Calculated properties

1. Sn₃TeSe₂ (Pnma), temperature: 300: Boltzmann equation in r2SCAN+rVV10 mean lattice thermal conductivity at 300 K by the Boltzmann equation in r2SCAN 1.11 W/(m K), lattice thermal conductivity in its worst direction at 300 K by the Boltzmann equation in r2SCAN 0.54 W/(m K), ratio of the best direction's lattice thermal conductivity to the worst's at 300 K by the Boltzmann equation in r2SCAN 3.62, mean width of the phonons, as a share of their frequency, at 300 K by the Boltzmann equation in r2SCAN 1.88 %, share of the lattice thermal conductivity that is tunnelling between modes at 300 K by the Boltzmann equation in r2SCAN 10.73 %
2. LiGe₃As₃ (C2/m), temperature: 300: Boltzmann equation in r2SCAN+rVV10 mean lattice thermal conductivity at 300 K by the Boltzmann equation in r2SCAN 6.78 W/(m K), lattice thermal conductivity in r2SCAN with dispersion forces at 300 K in the worst direction 1.82 W/(m K), ratio of the lattice thermal conductivity in r2SCAN with dispersion forces at 300 K in the best direction to that in the worst 7.8, mean width of the phonons, as a share of their frequency, in r2SCAN with dispersion forces at 300 K 2.0 %, share of the lattice thermal conductivity that is tunnelling between modes at 300 K by the Boltzmann equation in r2SCAN 1.37 %
3. post-perovskite CaPtO₃, temperature: 300: Boltzmann equation in r2SCAN mean lattice thermal conductivity at 300 K by the Boltzmann equation in r2SCAN 26.59 W/(m K), lattice thermal conductivity in its worst direction at 300 K by the Boltzmann equation in r2SCAN 12.09 W/(m K), ratio of the best direction's lattice thermal conductivity to the worst's at 300 K by the Boltzmann equation in r2SCAN 3.78, mean width of the phonons, as a share of their frequency, at 300 K by the Boltzmann equation in r2SCAN 0.73 %, share of the lattice thermal conductivity that is tunnelling between modes at 300 K by the Boltzmann equation in r2SCAN 0.76 %
4. HgAsP (Pna2₁), temperature: 300: Boltzmann equation in r2SCAN mean lattice thermal conductivity at 300 K by the Boltzmann equation in r2SCAN 1.04 W/(m K), lattice thermal conductivity in its worst direction at 300 K by the Boltzmann equation in r2SCAN 0.75 W/(m K), ratio of the best direction's lattice thermal conductivity to the worst's at 300 K by the Boltzmann equation in r2SCAN 1.77, mean width of the phonons, as a share of their frequency, at 300 K by the Boltzmann equation in r2SCAN 2.25 %, share of the lattice thermal conductivity that is tunnelling between modes at 300 K by the Boltzmann equation in r2SCAN 5.90 %